compound  symmetry  system  theory  remark  result
BaFe₂GeN₂  P2₁/m  -  r2SCAN  -  largest spin magnetic moment in an atom-centered sphere 1.40 μ_B
Ba₂Zn₄Si₃GeO₁₄  Pm  -  HSE06  -  calculated direct band gap 5.198 eV
Sr6YAl(BO3)6  R-3  at 600 K  r2SCAN  -  third-order force as a percentage of the second-order force for classical thermal displacements 19; 4ph percentage of the scattering rate of heat-carrying modes 14; wave-like tunneling share of κ_L in percent 37
barium indium aluminum oxide Ba₃InAl₂O₈  C2/m  -  r2SCAN  -  ΔE_hull 70 meV atom⁻¹; atomization energy per atom 5.53 eV per atom; theoretical density 5.51 g/cm³
Zr₂Mn₃Ni intermetallic  P6₃/mmc  -  r2SCAN  -  theoretical density 6.96 g/cm³; formation energy with respect to competing phases 7 meV atom⁻¹; atomization energy per atom 4.53 eV per atom; density of states at the Fermi level 0.79 per eV per atom
La₂NiAg intermetallic  P2₁/m  neutral Ag-on-La antisite (Ag(La)) (next to 3 Ag and 4 Ni), 32-atom cell, from the pure elements  PBEsol  -  formation enthalpy 0.9 eV
Zn4P6N12Se  I-43m  -  r2SCAN  -  atomic volume 12 Å³/atom
manganese platinum fluoride MnPtF₆  R3̄  -  r2SCAN+U and HSE06  -  ε_s 5
zinc-blende ZnS  -  S self-interstitial (Sᵢ), in the growth that favours it most  r2SCAN with HSE06 band edges  -  formation energy in the +2 charge state with the Fermi level at the valence band maximum 1.91 eV; formation energy in the +1 charge state with the Fermi level at the valence band maximum 1.87 eV; formation energy in the 0 charge state with the Fermi level at the valence band maximum 2.52 eV; formation energy in the -2 charge state with the Fermi level at the valence band maximum 8.98 eV
lanthanum iridium germanide LaIrGe  P6₃/mmc  -  r2SCAN  -  Drude plasma energy ħΩ_p 4.05 eV; rms Fermi velocity ⟨v_F²⟩^(1/2) 4.44 ×10⁵ m/s; ρ_0λ product 14.9 ×10⁻¹⁶ Ω m²; minimum plasma frequency 3.36 eV; highest plasma frequency ω_p in any direction 4.36 eV; product of resistivity and electron mean free path along the most favourable axis 14.2 ×10⁻¹⁶ Ω m²
barium gallium tin phosphide Ba₂GaSnP  P2₁/m  at 600 K  r2SCAN+rVV10  -  lattice contribution to the thermal conductivity parallel to a 0.70 W/mK; lattice thermal conductivity along the b axis 1.9 W/mK; κ_ph ∥ c 0.76 W/mK
a-Nb₀.₇₃Ge₀.₂₇O₂.₃₆₅  -  -  r2SCAN+rVV10  a learned potential made the glass  specific heat capacity in the harmonic approximation at 100 K 0.207 J/g·K; specific heat capacity in the harmonic approximation at 150 K 0.307 J/g·K; specific heat capacity in the harmonic approximation at 200 K 0.385 J/g·K; specific heat capacity in the harmonic approximation at 250 K 0.444 J/g·K; specific heat capacity in the harmonic approximation at 300 K 0.488 J/g·K; specific heat capacity in the harmonic approximation at 400 K 0.549 J/g·K